{"formula": "CaNb₂O₄(100) [Pbcm] deposited on ThOTe(001) [P4/nmm]", "xc": "r²SCAN+rVV10", "interfacial work of separation [J/m^2]": 0.861, "minimum atom–atom distance between film and substrate [Å]": 2.93, "interfacial dipole shift [eV]": -0.849}